At the r2SCAN level, Zr2TiIn3 in Cmmm shows a total spin moment of 0.00 μB per formula unit.